compound & symmetry & case & functional & remark & result \\
\hline
strontium beryllium oxide (SrBe3O4) & P-62c, hexagonal & O_{i} defect & DD-RSH-CAM & - & transition level above valence band (+1/0) 1.66 eV; transition level below conduction band (+1/0) 6.05 eV; transition level above valence band (0/-1) 3.42 eV; transition level below conduction band (0/-1) 4.30 eV; transition level above valence band (-1/-2) 3.67 eV; transition level below conduction band (-1/-2) 4.04 eV \\
spinel ZnIn2O4 & Fd-3m & F on O's site & hybrid DFT (HSE06) & - & transition level above valence band (+1/0) 2.92 eV; transition level below conduction band (+1/0) 0.03 eV \\
tin oxide (SnO) & Pmn2_1, orthorhombic & H_{i} defect & hybrid DFT (HSE06) & - & transition level above valence band (+1/-1) 1.66 eV; transition level below conduction band (+1/-1) 0.43 eV \\
ZB InAs & - & As_{In} defect & r2SCAN+rVV10 with HSE06 band edges & further charges may be stable & transition level above valence band (+2/+1) 0.15 eV; transition level below conduction band (+2/+1) 0.27 eV \\
diamond cubic Si & Fd-3m, cubic & nearest-neighbor Zn_{Si}–Zn_{Si} pair & DFT (r2SCAN) & - & transition level above valence band (0/-1) 0.20 eV; transition level above valence band (-1/-2) 0.47 eV \\
O-Zr-Al glass (18.2 at.% Zr and 18.2 at.% Al, balance O) & - & C_{O} defect, mean of the individual site values & DFT (r2SCAN) & the same calculation in HSE06 failed its lab check; a learned potential made the glass & transition level above valence band (0/-2) 2.66 eV; transition level above valence band (+2/-1) 2.31 eV; transition level above valence band (+1/-2) 2.55 eV \\
antimonselite (Sb2Se3) & - & Mg_{Sb} defect, Wyckoff position 4c at (0.03, 0.25, 0.17) & hybrid DFT (HSE06) & - & transition level above valence band (+1/-1) 0.42 eV; transition level below conduction band (+1/-1) 1.03 eV \\
monoclinic HfO2 & P2_1/c, monoclinic & nearest-neighbor Sr_{Hf}–Sn_{Hf} pair & hybrid DFT (HSE06) & some electrons of Sn_Hf–Sr_Hf(-4) may be the host's own & transition level above valence band (-2/-4) 4.95 eV; transition level below conduction band (-2/-4) 0.74 eV \\
Ag3SbSe2S2 & C2 & Er on Ag's site, site 2a at 0 0 0 & r2SCAN+rVV10 with HSE06 band edges & further charges may be stable; 4f levels left out & transition level above valence band (+2/0) 0.60 eV; transition level below conduction band (+2/0) 0.48 eV \\
Au(SeO3)Cl & P-1, triclinic & V_{Cl} defect, Wyckoff 2i, at 0.27 0.2 0.43 in direct coordinates & DD-RSH-CAM & further charges may be stable & transition level above valence band (+1/0) 1.31 eV; transition level below conduction band (+1/0) 2.62 eV \\
GeIrSe & P2_1, monoclinic & N_{Se} defect, on the 2a site, fractional coordinates 0.34, 0.26, 0.94 & r2SCAN with HSE06 band edges & further charges may be stable & transition level above valence band (0/-1) 0.26 eV; transition level below conduction band (0/-1) 1.10 eV \\
magnesium cadmium zinc telluride (Mg2CdZn2Te5) & I-4m2, tetragonal & Li_{Zn} defect & hybrid DFT (HSE06) & - & transition level above valence band (0/-1) 0.12 eV; transition level below conduction band (0/-1) 2.21 eV \\
Hg2(AsO4)F & C2/c, monoclinic & O_{i} defect & r2SCAN with HSE06 band edges & - & transition level above valence band (-1/-2) 1.74 eV; transition level below conduction band (-1/-2) 0.47 eV \\
barium magnesium titanium nitride (BaMg3TiN4) & Cm, monoclinic & Al_{Ti} defect & hybrid DFT (HSE06) & further charges may be stable & transition level above valence band (0/-1) 0.45 eV; transition level below conduction band (0/-1) 2.88 eV \\
orthorhombic SiS2 & Ibam & Al on Si's site & DD-RSH-CAM & - & transition level above valence band (0/-1) 1.16 eV; transition level below conduction band (0/-1) 3.75 eV \\
CoPSe & Pbca, orthorhombic & N_{Se} defect & r2SCAN with HSE06 band edges & further charges may be stable & transition level above valence band (0/-1) 0.57 eV; transition level below conduction band (0/-1) 0.89 eV \\